At the Meep, on r2SCAN with the gap of HSE06 level, ordered Ga1.5Al0.5O3 (R-3, rhombohedral) shows a wire-grid extinction ratio (ER) at λ = 193 nm of 5.2 dB and a wire-grid transmission for the passed polarisation at 193 nm of 71 %.
According to Meep, on r2SCAN, L12 Ni3Cu has a wire-grid extinction ratio (ER) at λ = 193 nm of 13.5 dB and a wire-grid transmission for the passed polarisation at 193 nm of 27 %.
At the Meep, on r2SCAN level, Fe5Ni3 (Cmmm) shows a wire-grid extinction ratio (ER) at λ = 193 nm of 9.2 dB and a wire-grid transmission for the passed polarisation at 193 nm of 22 %.